RbAg2AsCl8 [P-1] was studied in r2SCAN+rVV10, where its conventional cell volume equals 304.6 Å³, its number of atoms in the cell equals 12 and its volume per atom equals 25.38 Å³.
HgMg3S2Te2 [P3m1] was studied in DFT-PBEsol, where its volume of the unit cell (16 atoms) equals 452.6 Å³ and its volume per atom equals 28.29 Å³.
CdZnSi2Sb3P [P1] was studied in DFT-r2SCAN, where its conventional cell volume (8 atoms) equals 211.2 Å³.
TaReS4 [P-6m2] was studied in rev-vdW-DF2, where its volume of the conventional unit cell (Z = 1) equals 110.8 Å³.
ScGa2AlO6 [C2/m] was studied in DFT-HSE06, where its cell volume V equals 203.0 Å³ and its number of atoms in the cell equals 20.
RbLiZnS2 [I-4m2] was studied in HSEsol, where its unit cell volume equals 210.2 Å³ and its number of atoms in the cell equals 10.
NiMn2V3(AsO4)6 [R3] was studied in r2SCAN+U, where its cell volume (hexagonal axes, 108 atoms) equals 1431 Å³.
ZrSiC2 [P63mc] was studied in DFT-r2SCAN, where its volume of the unit cell (Z = 2) equals 106.6 Å³ and its volume per atom equals 13.32 Å³.